Calculated properties

| formula | symmetry | method | total magnetic moment [μB per formula unit] |
|---|---|---|---|
| Mn3SnSeO8 | Fdd2 | PBE+U | 0.00 |